Task: estimate the r²SCAN result for MnPdCu₄ (space group C2/m, monoclinic).
Answer: DOS(EF) 0.32 per eV per atom

Q: What does r²SCAN give for CaMgZn11 (space group C2/m)?
A: The average partial charge on calcium by Bader partitioning is 1.35 e, the average partial charge on magnesium by Bader partitioning is 1.53 e and the average partial charge on zinc by Bader partitioning is -0.26 e.

Task: estimate the r²SCAN result for lithium ytterbium oxide (space group I4₁/amd, tetragonal).
Answer: magnetization M 0.2 μB/atom

Task: estimate the r²SCAN result for Sr2Cu6P3 (space group P-62m).
Answer: reflectance at a wavelength of 450 nm 44 %, reflectance at a wavelength of 550 nm 37 %, reflectance at a wavelength of 633 nm 43 % and reflectance at a wavelength of 650 nm 42 %

Task: estimate the GGA-PBEsol result for Cs₂As₂TeSSe₄ (space group P1, triclinic).
Answer: formation enthalpy -0.4 eV/atom

Task: estimate the r²SCAN result for Ca2YPt2 (space group P4/mbm).
Answer: electronic density of states N(EF) with SO coupling 0.64 per eV per atom and cohesive energy Ec including the spin-orbit interaction 4.61 eV/atom

Q: What does r²SCAN give for ScGa2Sn (space group P4/mmm)?
A: The average volume per atom is 19 Å³/atom.

Task: estimate the r²SCAN+U result for Ba₂U₂O₇ (space group Imma, orthorhombic).
Answer: NN U–O separation 2.06 Å and NN Ba–O separation 2.57 Å